First-principles data

- wurtzite-derived Zn$_2$PN$_3$, Pt-for-Zn substitution (PtZn), substituted fraction x = 1/12: r²SCAN+rVV10+SOC calculated energy of the lowest unoccupied state relative to the highest occupied state 0.833 eV
- CaSc2O4 (Cmcm): HSE calculated electronic band gap 4.49 eV